compound  symmetry  system  functional  remark  result
Cr5B3  I4/mcm, tetragonal  -  HISS  -  density of states within about 0.4 eV of the Fermi level 0.440 states/eV per atom
Ag2RhBr6  P-31m  neutral Br vacancy, 27-atom cell  OFR2  -  density of states within about 0.4 eV of the Fermi level 0.716 states/eV per atom
CoPtAgAl3  I4/mmm, tetragonal  -  LDA  -  density of states within about 0.4 eV of the Fermi level 0.462 states/eV per atom; spin polarisation near the Fermi level -11.35 %; largest spin moment on one atom 0.546 μB
Sn5Se6  R-3m  on the lattice of Sn5Te6  vdW-DF-cx  -  density of states within about 0.4 eV of the Fermi level 0.533 states/eV per atom
A15 V3Sn  Pm-3n, cubic  Ti_Sn, 12.5% Ti  HISS  -  density of states within about 0.4 eV of the Fermi level 0.723 states/eV per atom
ordered Ga1.5Al1.5N2P  P3m1, trigonal  -  r²SCAN+SOC  -  density of states within about 0.4 eV of the Fermi level 0.040 states/eV per atom
Sc12AlSn3  P4/mmm, tetragonal  -  PBEsol  -  density of states within about 0.4 eV of the Fermi level 1.487 states/eV per atom
MgRh2PtB  P4/mmm, tetragonal  V_Rh (q = 0), 30-atom cell  HSE06  -  density of states within about 0.4 eV of the Fermi level 0.430 states/eV per atom
Sc3CoPt2  P4/mmm, tetragonal  -  HISS  -  density of states within about 0.4 eV of the Fermi level 0.341 states/eV per atom; spin polarisation near the Fermi level 31.01 %; largest spin moment on one atom 1.703 μB
HfCoSn  P-62c, hexagonal  Sn_Co (q = 0) (10-fold site), 36-atom cell  MS-PBEl  -  density of states within about 0.4 eV of the Fermi level 0.411 states/eV per atom
Re3As7  Im-3m, cubic  -  PBEsol  -  density of states within about 0.4 eV of the Fermi level 0.474 states/eV per atom
Ti2VC3  I4/mmm, tetragonal  -  HISS  -  density of states within about 0.4 eV of the Fermi level 0.242 states/eV per atom
IrRh6Zn  P4/mmm, tetragonal  V_Ir (q = 0), 32-atom cell  LDA  -  density of states within about 0.4 eV of the Fermi level 1.164 states/eV per atom
Ta4Au  Fmmm, orthorhombic  -  AM05  -  density of states within about 0.4 eV of the Fermi level 0.939 states/eV per atom
WPdNi2Ge2  P4mm, tetragonal  Pd_Ni (q = 0), 24-atom cell  PBEsol  -  density of states within about 0.4 eV of the Fermi level 0.691 states/eV per atom
hexagonal Sb2Te  P-3m1, trigonal  Cd_Sb (site 3 of 3), 1 in 24  r²SCAN+rVV10  -  density of states within about 0.4 eV of the Fermi level 0.223 states/eV per atom
Ni2AlO4  I4_1/amd, tetragonal  Sn_Al, 1 in 4  WC  -  density of states within about 0.4 eV of the Fermi level 0.629 states/eV per atom; spin polarisation near the Fermi level 33.40 %; net spin moment of the cell 13.17 μB; largest spin moment on one atom 1.326 μB
HfRuRhIn  F-43m, cubic  Ru_Hf (q = 0), 32-atom cell  HSE06  doubtful: the average over energy may be far from the value at the Fermi level itself, and can even change the other way  density of states within about 0.4 eV of the Fermi level 0.157 states/eV per atom
ZrC12  Fm-3m, cubic  -  HISS  -  density of states within about 0.4 eV of the Fermi level 0.286 states/eV per atom
TiPdGe  Pnma  -  SCAN  -  density of states within about 0.4 eV of the Fermi level 0.413 states/eV per atom
TiSeS  R-3m, rhombohedral  4 + 4 superlattice  r²SCAN+rVV10  -  density of states within about 0.4 eV of the Fermi level 0.274 states/eV per atom
SrSnZnSb2  Cmc2_1, orthorhombic  -  PBEsol  doubtful: it relaxed to a cell whose proportions differ from the given one's by over 8%  density of states within about 0.4 eV of the Fermi level 0.191 states/eV per atom
Sc8C2O  C2/m  neutral C interstitial, 33-atom cell  r2SCAN  -  density of states within about 0.4 eV of the Fermi level 0.848 states/eV per atom
Hf6PtAl2  P-62m, hexagonal  -  WC  -  density of states within about 0.4 eV of the Fermi level 0.866 states/eV per atom